Simulation summary

[HSE06+D3] RTA (rubidium titanyl arsenate): theoretical least direct gap = 4.96 eV
[r2SCAN meta-GGA] Cd2P2Ra (No. 164): volume = 26.8 Å³ per atom
[r2SCAN+U and HSE06] α-sodium manganese dioxide (No. 12): electronic permittivity = 3.88, ionic permittivity = 6.49, refractive index = 1.97, birefringence = 0.524, reflectance below the gap = 0.106, electronic polarisability = 5.04 Å³ per formula unit
[OFR2] Al2As3Ga2Sb (No. 8), substitutional tellurium impurity at the antimony site (Te_{Sb}) (site 2 of 2), on 1 of 6 sublattice sites (remark: doubtful): theoretical widest gap near the Fermi level = 0.454 eV
[r2SCAN meta-GGA] Al6N30O2Si18Y (No. 1): energy of formation = -1.39 eV per atom
[HSE06 hybrid DFT] karrooite (magnesium dititanate) (No. 63), native oxygen interstitial (O_{i}): transition level above valence band (0/-2) = 3.17 eV, transition level below conduction band (0/-2) = 1.31 eV
[r2SCAN meta-GGA] AuCaSrZn (No. 38): elastic constant (C44) = 16.3 GPa, elastic constant (C55) = 18.7 GPa, elastic constant (C66) = 17.4 GPa
[HSE06 hybrid DFT] PPa6S5 (No. 12): sizes of the largest moments within atomic spheres (Pa) = 0.81 μB